Simulation summary

Rb2HfCl6 in P-3m1, on the lattice of Rb2TiCl6
functional: r2SCAN meta-GGA
remark: without LO-TO splitting
highest zone-center phonon: 342 cm-1

tetragonal GdYV$_{2}$O$_{8}$ in I$\bar{4}$m2
functional: r2SCAN meta-GGA
isochoric specific heat at 298 K: 0.467 J/(g K)

β-Ga$_{1.5}$Al$_{0.5}$O$_{3}$/β-AlGa$_{0.5}$In$_{0.5}$O$_{3}$ interface, pseudomorphic on β-Ga$_{2}$O$_{3}$($\bar{2}$01)
functional: a dielectric-dependent hybrid + SOC
electron barrier from the first layer into the second: -0.0440 eV
calculated first layer's gap: 5.41 eV
calculated second layer's gap: 5.13 eV

monoclinic MnNi$_{5}$Rh$_{4}$ in C2/m
functional: r2SCAN meta-GGA
states at the Fermi level: 1.09 per eV per atom

triclinic BaAu$_{2}$SiSeS$_{3}$ in P1
functional: r2SCAN+rVV10 and r2SCAN
remark: signs depend on the cell's orientation
piezoelectric stress coefficient (e11): -0.07 C/m²
piezoelectric stress coefficient (e12): -0.18 C/m²
piezoelectric stress coefficient (e13): 0.10 C/m²
piezoelectric stress coefficient (e14): -0.07 C/m²
piezoelectric stress coefficient (e15): 0.01 C/m²
piezoelectric stress coefficient (e16): 0.04 C/m²

orthorhombic La$_{2}$BiCuSe$_{5}$ in Cmc2$_{1}$
functional: r2SCAN+rVV10 shifted to the HSE06 gap
refractive index at long wavelengths: 3.40
electronic permittivity: 11.6
refractive index at 589 nm: 4.16
birefringence at long wavelengths: 0.111
birefringence at 589 nm: 0.486
onset of direct absorption at 1 per μm: 1.56 eV

Yb2CoRuO6 in P-1
functional: r2SCAN+U
electrons per atom (filled shells, Yb 5d): 1.0
band centre from the Fermi level (filled shells, Yb 5d): -4.91 eV
electrons per atom (filled shells, Yb 4f): 13.3
band centre from the Fermi level (filled shells, Yb 4f): -1.39 eV
electrons per atom (filled shells, Co 3d): 7.2
band centre from the Fermi level (filled shells, Co 3d): -3.70 eV

trigonal Tc$_{3}$Si$_{2}$Te$_{6}$ in P$\bar{3}$1c
functional: PET-OMat-S (machine-learned potential)
shear modulus (Hill average): 28.43 GPa
Young's modulus (Hill average): 74.10 GPa
elastic constant C11: 119.7 GPa
elastic constant C12: 53.46 GPa
elastic constant C13: 47.78 GPa
elastic constant C33: 62.97 GPa

w-boron nitride, uniaxial strain ε = -1.5% along [11$\bar{2}$0]
functional: HSE06 hybrid DFT
calculated band gap: 6.53 eV
measured: unstrained BN (hexagonal, P63/mmc): band gap = 6.4 eV (approximate)

TiPdGeSi in Pmn21
functional: GGA-PBEsol
density of states within about 0.2 eV of the Fermi level: 0.352 states/eV per atom

orthorhombic TiNb$_{11}$ in Cmmm
functional: r2SCAN meta-GGA
remark: metallic, and in good metals electrons carry most of the heat
bulk over shear modulus: 7.09
longitudinal sound speed: 4.92 km/s
transverse sound speed: 1.70 km/s
mean sound speed: 1.93 km/s
Debye temperature: 219 K
minimum lattice thermal conductivity: 0.68 W/(m K)

orthorhombic ZrV$_{6}$Ga$_{6}$ in Immm
functional: r2SCAN meta-GGA
states at the Fermi level: 0.55 per eV per atom

tetragonal K$_{4}$AgF$_{5}$ in I4/m
functional: r2SCAN + SOC
valence spin splitting: 0.00 meV
valence spin splitting coefficient α: 0.00 eV Å
conduction spin splitting: 0.00 meV
conduction spin splitting coefficient α: 0.00 eV Å

CdI2-type hafnium disulphide
functional: r2SCAN+rVV10 and r2SCAN
electron Frohlich coupling: 1.56
electron polaron binding: 56 meV
electron polaron mass: 0.92 m_e
hole Frohlich coupling: 1.84
hole polaron binding: 69 meV
mean longitudinal polar phonon: 36 meV

Sc (0001) on PdSi (011)
functional: r2SCAN+rVV10
spacing: 1.57 Å

Pna21 CdP2(100) on P63/mmc MoS2(0001)
functional: r2SCAN+rVV10
work of separation: 0.364 J/m²
shortest distance across: 2.86 Å
interface dipole: -0.0735 eV

orthorhombic C$_{8}$H$_{5}$ClIN$_{3}$ in Pna2$_{1}$
functional: r2SCAN+rVV10
electrons per atom (filled shells, I 5p): 4.8
band centre from the valence band top (filled shells, I 5p): -1.68 eV
electrons per atom (filled shells, Cl 3p): 5.1
band centre from the valence band top (filled shells, Cl 3p): -3.25 eV

rhombohedral Mn$_{2}$InTaO$_{6}$ in R3
functional: r2SCAN+U
vibrational free energy (50 K): 60 meV/atom
vibrational free energy (100 K): 58 meV/atom
vibrational free energy (200 K): 48 meV/atom
vibrational free energy (298 K): 30 meV/atom
vibrational free energy (600 K): -63 meV/atom
vibrational free energy (1000 K): -242 meV/atom

trigonal silver(I) phosphate (Ag$_{3}$PO$_{4}$) in P$\bar{3}$m1, uniaxial strain ε = +1% along [11$\bar{2}$0]
functional: PET-OMAD-S (machine-learned potential)
energy relative to the unstrained cell: 0.269 meV/atom
uniaxial stress, positive in tension: 0.619 GPa

BiSb3SeTe5 in Cm
functional: rVV10
lowest optical phonon at the zone centre (negative if imaginary): 33.63 cm⁻¹

monoclinic Ba$_{3}$Hf$_{2}$TiP$_{6}$ in C2/m
functional: GGA-PBEsol
bulk modulus: 77 GPa

orthorhombic KTaB$_{2}$O$_{6}$ in Pmn2$_{1}$, holes in the valence band
functional: HSE06 + SOC
Seebeck coefficient at 300 K (doping 1e+18 per cm³): 715 μV/K
Seebeck coefficient at 300 K (doping 1e+19 per cm³): 517 μV/K
Seebeck coefficient at 300 K (doping 1e+20 per cm³): 318 μV/K
Seebeck coefficient at 300 K (doping 1e+21 per cm³): 124 μV/K

tetragonal Ni$_{3}$Cu$_{6}$Ag$_{2}$Au$_{2}$Al$_{6}$ in I4/mmm
functional: r2SCAN meta-GGA
shear modulus: 50 GPa
Young's modulus: 134 GPa

SrRuGa, (101)-oriented slab, ≈8-Å-thick layer with the outermost Ga substituted by Ge, indices in the ordered crystal's lattice basis
functional: r2SCAN meta-GGA
density of states within about 0.2 eV of the Fermi level: 0.838 states/eV per atom